Simulation summary

formula & space group & theory & DOS at EF [per eV per atom] \\
\hline
La2MgGa4Al3 & P-4m2 & r2SCAN & 0.34 \\
Ti2SeS3 & R-3m & r2SCAN+rVV10 & 0.068 \\
BaNi₂Cu & R-3m & r2SCAN & 0.63 \\
Ca₈IrAu₂ & Cm & r2SCAN & 0.51 \\
Sr3Zn2Sn4 & C2/m & r2SCAN & 0.24 \\
Ti₅O & C2/c & r2SCAN & 0.64 \\
LiPt2 & Fd-3m & r2SCAN & 0.35 \\
La₆Co₁₃Bi & I4/mcm & r2SCAN & 0.70 \\
HfMo₂Ga₂ & P4/mbm & r2SCAN & 0.37 \\
NiIrB & Fdd2 & r2SCAN & 0.57 \\
CaPdSb & Pnma & r2SCAN & 0.46 \\
Sc₃Ag₄Ge₂ & P-62m & r2SCAN & 0.39 \\
LaPdAu₄ & F-43m & r2SCAN & 0.59 \\
YbHfP₂ & R-3m & r2SCAN & 0.39 \\
KSr₂Nb₃O₉ & P-3m1 & r2SCAN & 0.21 \\
ErCr₆Ge₆ & Amm2 & r2SCAN & 0.31 \\
Sr₂Pd₃PtSb₄ & P-4m2 & r2SCAN & 0.41 \\
Ba₃RhZn₂ & Pnma & r2SCAN & 0.77 \\
NaSr₂WO₆ & P2₁/c & r2SCAN & 0.15 \\
Y3Rh8Bi & R3m & r2SCAN & 0.49 \\
Ca₂Ag₉Zn₃ & C222 & r2SCAN & 0.35 \\
Sr₂Mg₂Zn & C2/c & r2SCAN & 0.70 \\
Na₂TiV₂S₆ & C2/m & r2SCAN & 0.16 \\
Ba₂PdCuZn₆ & Fm-3m & r2SCAN & 0.56 \\